We ran r2SCAN+rVV10 on the Ba-Y-In-Bi compound Ba$_{2}$YIn$_{2}$Bi$_{4}$ (C2/m, No. 12) and found that its free-carrier plasma energy without interband screening is 2.76 eV, its smallest eigenvalue of the unscreened plasma frequency tensor is 1.74 eV, its lowest plasmon frequency is 10.49 eV, its solar absorptivity of the opaque material is 55 %, its fraction of daylight transmitted by a 10-nm-thick film is 29 % and its hyperbolic spectral bandwidth Δ(ħω) is 0.00 eV.